{"formula": "CaInSe4Yb", "sg": "Pnma, No. 62", "xc": "r2SCAN+rVV10", "net magnetic moment [μB/formula unit]": 0.00}
{"formula": "delta-AgO5V2", "xc": "r2SCAN meta-GGA", "total spin moment per formula unit [μB]": 1.00}